Calculated properties

r2SCAN+rVV10 predicts that CdI2-type zirconium(IV) telluride has a conventional cell volume of 93.24 Å³ and a number of formula units Z of 1.
r2SCAN gives Y4BS3 (Cmmm) a volume of the unit cell of 335.5 Å³ and a number of atoms in the cell of 16.
r2SCAN gives LaNiZn (C2/m) a cell volume (12 atoms) of 244.4 Å³.
r2SCAN+rVV10 predicts that C₁₃H₉BCl₃N (P1̄) has a volume of the unit cell of 599.4 Å³ and a number of atoms in the cell of 54.
rev-vdW-DF2 gives ZrMoTiSe₃Te₃ (Cm) a conventional cell volume (Z = 2) of 441.7 Å³.
r2SCAN predicts that Na₂MoCl₂F₄ (C2/m) has a unit-cell volume of 332.5 Å³, a number of atoms in the cell of 18 and a volume per atom of 18.47 Å³.
r2SCAN+rVV10 predicts that RhIr₄ (I4/m) has a unit-cell volume (10 atoms) of 139.7 Å³.
LDA gives hafnium monosilicide (Fm3̄m) a cell volume V (Z = 4) of 145.5 Å³.
HSE06 predicts that VBO₄ (I4₁/amd) has a volume of the unit cell (24 atoms) of 187.2 Å³.
r2SCAN+rVV10 predicts that Hf2Se5 (C2/m) has a volume of the unit cell of 715.4 Å³ and a number of atoms in the cell of 28.
r2SCAN predicts that Li₄CrVTe₂O₁₂ (P1) has a unit cell volume of 193.6 Å³ and a number of formula units Z of 1.
r2SCAN gives Sc₅Se₆ (C2/m) a unit cell volume of 481.1 Å³, a number of atoms in the cell of 22 and a volume per atom of 21.87 Å³.
PBEsol gives Mg₃CuN (Pm3̄m) a unit cell volume (Z = 1) of 74.08 Å³.
PET-MAD-S 1.6 (machine-learned potential) predicts that Sr₃AsClBr₂ (P4/mmm) has a unit-cell volume of 238.2 Å³ and a number of formula units Z of 1.
r2SCAN predicts that α-BIBO has a unit cell volume (Z = 2) of 227.0 Å³.
r2SCAN+rVV10 gives PbZnSSe (P6₃mc) a unit-cell volume (Z = 2) of 201.3 Å³.